Free holes in RbNdTe2 (R-3m) was studied in r2SCAN + SOC, where its Seebeck coefficient at 600 K (doping 1e+18 per cm³) equals 509 μV/K, its Seebeck coefficient at 600 K (doping 1e+19 per cm³) equals 314 μV/K, its Seebeck coefficient at 600 K (doping 1e+20 per cm³) equals 145 μV/K and its Seebeck coefficient at 600 K (doping 1e+21 per cm³) equals 53 μV/K.
SO2 (Aea2) (at 3 GPa) was studied in HSE06+D3, where its lowest optical phonon at the zone centre (negative if imaginary) equals 76.34 cm⁻¹.